DFT results

Mn2HfSnO6 in R3
functional: HSE06 hybrid DFT
calculated lowest direct bandgap: 3.71 eV
calculated band gap in the presence of spin-orbit coupling: 3.61 eV